Calculated properties

Compound	Space group	Theory	Result
Ag₄SiTe₅	I4	r2SCAN+rVV10	states at Fermi level with spin-orbit coupling 0.35 per eV per atom
Mg₆PtAu	R3̄m	r2SCAN	states at Fermi level with spin-orbit coupling 0.28 per eV per atom
CuAu₈	I4/mmm	r2SCAN	states at Fermi level with spin-orbit coupling 0.29 per eV per atom
Y₄Ir₂In₅	P2/m	r2SCAN	states at Fermi level with spin-orbit coupling 0.61 per eV per atom
Ca2Pd3PtSb4	P-4m2	r2SCAN	states at Fermi level with spin-orbit coupling 0.41 per eV per atom
YScPtAu	F4̄3m	r2SCAN	states at Fermi level with spin-orbit coupling 0.54 per eV per atom
Y₃Ir₂Zn₉	Immm	r2SCAN	states at Fermi level with spin-orbit coupling 0.57 per eV per atom; cohesive energy with spin-orbit coupling 3.20 eV/atom
CaIr₂Al₂	P4/mbm	r2SCAN	states at Fermi level with spin-orbit coupling 0.27 per eV per atom; cohesive energy with spin-orbit coupling 5.18 eV/atom
Sr₂Au₃Ga₄Sb	P4̄m2	r2SCAN	states at Fermi level with spin-orbit coupling 0.32 per eV per atom
La₂Pd₄Sn₃Bi	P4̄m2	r2SCAN	states at Fermi level with spin-orbit coupling 0.59 per eV per atom
Ir₅ZnAl₄	P4/mmm	r2SCAN	states at Fermi level with spin-orbit coupling 0.12 per eV per atom; cohesive energy with spin-orbit coupling 5.67 eV/atom
Sr₂Pt₃AgZn₄	P4̄m2	r2SCAN	states at Fermi level with spin-orbit coupling 0.33 per eV per atom
Ti₅Ta	Cm	r2SCAN	states at Fermi level with spin-orbit coupling 1.02 per eV per atom; cohesive energy with spin-orbit coupling 5.07 eV/atom
Mg5Au2Sn2	Cmce	r2SCAN	states at Fermi level with spin-orbit coupling 0.30 per eV per atom
Th₂RuIr₃Si₄	P4̄m2	r2SCAN	states at Fermi level with spin-orbit coupling 0.45 per eV per atom
W₄Cr₂Al₃C₃	C2/c	r2SCAN	states at Fermi level with spin-orbit coupling 0.41 per eV per atom; cohesive energy with spin-orbit coupling 5.96 eV/atom